{"compound": "PdAl7W12O48", "space_group": "P1", "method": "DFT (r2SCAN)", "remark": "the magnetic order is undecided", "magnetic moment [μB/formula unit]": 1.00}
{"compound": "TiBiS2", "space_group": "P-6m2", "method": "LDA (VWN)", "magnetic moment [μB per formula unit]": 0.00}
{"compound": "GdY2N3", "space_group": "P-3m1", "method": "DFT (PBEsol)", "magnetic moment [μB per formula unit]": 7.00}
{"compound": "LuV2O6", "space_group": "P-1", "method": "r²SCAN+U", "magnetic moment [μB per formula unit]": 0.00}